Computed values

At the TASK level, Al3Ga3S6TeSe2 [Cm] (+3% biaxial strain in the (001) plane) (remark: doubtful) shows a mean electron mass of 0.47 electron masses. According to HSE06+D3(BJ), C14H12N2O4 [P-1] (remark: doubtful) has a mean electron mass of 2.63 electron masses. At the r2SCAN+rVV10 level, C8H8Br2O2 [P21/c] shows a mean electron mass of 2.00 electron masses. At the r2SCAN+rVV10 level, C6H18Cl3InO3S3 [P-1] shows a mean electron mass of 6.70 electron masses. At the r2SCAN level, α-manganese(II) telluride [P63/mmc] shows a mean electron mass of 0.80 electron masses. At the r2SCAN level, HfSe4Sr2 [Pbam] shows a mean electron mass of 0.54 electron masses. According to PBEsol, Ga2O8PV [P-4] (m/n superlattice, m = 1, n = 1) has a mean electron mass of 2.79 electron masses. At the HLE16 level, MgSn2ZnO4 [Pmm2] shows a mean electron mass of 0.55 electron masses. According to SCAN+rVV10, Rb2LuScS4 [P-3m1] has a mean electron mass of 0.75 electron masses. At the r2SCAN+rVV10 level, P6Pm2Sr3U [C2/m] shows a mean electron mass of 7.70 electron masses. According to GLLB-SC, HfSi3C4 [P-4m2] has a mean electron mass of 0.38 electron masses. At the r2SCAN level, HfRuIrAl [F-43m] shows a mean electron mass of 0.28 electron masses.